DFT results

WPd₃ (Fmmm) was studied in r2SCAN, where its cell volume equals 236.3 Å³ and its number of atoms in the cell equals 16.
Within GFN1-xTB (tight binding), WMoS₃Se (P3m1) (remark: doubtful: it relaxed to a cell whose proportions differ from the given one's by over 8%) is found to have a cell volume of 106.3 Å³ and a number of atoms in the cell of 6.
K₅Tl(CN₂)₃ (P1) was studied in r2SCAN, where its cell volume equals 274.8 Å³ and its number of atoms in the cell equals 15.
Pd₈Au (C2/m) was studied in EAM (force field), where its cell volume equals 269.4 Å³ and its number of formula units Z equals 2.
2H-WSe2 (P63/mmc) was studied in rev-vdW-DF2, where its cell volume equals 123.7 Å³, its number of atoms in the cell equals 6 and its volume per atom equals 20.61 Å³.
Within r2SCAN, Na₃FeO₂ (Ibam) is found to have a cell volume (Z = 4) of 337.9 Å³.
Within PBE, Sb2NbAsO10 (Amm2) is found to have a cell volume of 445.0 Å³, a number of atoms in the cell of 28 and a volume per atom of 15.89 Å³.
NiGaSi (F-43m) was studied in r2SCAN, where its cell volume equals 166.1 Å³ and its number of atoms in the cell equals 12.
Within HSE06, PdAg2S (Cmcm) is found to have a cell volume (16 atoms) of 281.1 Å³.
BaPd₂Hg₂ (I4/mmm) was studied in r2SCAN, where its cell volume equals 246.3 Å³ and its number of formula units Z equals 2.
Within PET-OMAD-S (machine-learned potential), IrPt₂PdSi₄ (Pm) is found to have a cell volume of 116.6 Å³, a number of formula units Z of 1 and a volume per atom of 14.57 Å³.
Within revPBE+D3, Hg₃AsS₄Cl (P6₃mc) is found to have a cell volume (18 atoms) of 421.2 Å³ and a volume per atom of 23.40 Å³.
Within LDA, RbNaS (P-6m2) is found to have a cell volume (3 atoms) of 82.19 Å³ and a volume per atom of 27.40 Å³.
CsMg₂Cd₂P₃ (R3̄m) was studied in SCAN+rVV10, where its cell volume (hexagonal axes) equals 601.0 Å³ and its number of formula units Z equals 3.
MnTi₇O₁₆ (P2/m) was studied in r2SCAN, where its cell volume (24 atoms) equals 246.0 Å³ and its volume per atom equals 10.25 Å³.
Ga₅N₄As (R3m) was studied in PET-OMat-S (machine-learned potential), where its cell volume (hexagonal axes) equals 409.4 Å³, its number of atoms in the cell equals 30 and its volume per atom equals 13.65 Å³.